1. orthorhombic CoHfZr (Ima2): r²SCAN bulk modulus 120 GPa